DFT results

Q: What does rigid-ion Morse (force field) give for Zr2TiSiO8 (I-4m2)?
A: The bulk modulus B is 231 GPa.